Calculated properties

Compound; Symmetry; Theory; Result
SrC2; P-1; WC; "volume of the unit cell 55.93 Å³; number of formula units Z 1"
MgZn5Se6; P3m1; DFT-LDA; "volume of the unit cell 267.5 Å³; number of formula units Z 1; volume per atom 22.29 Å³"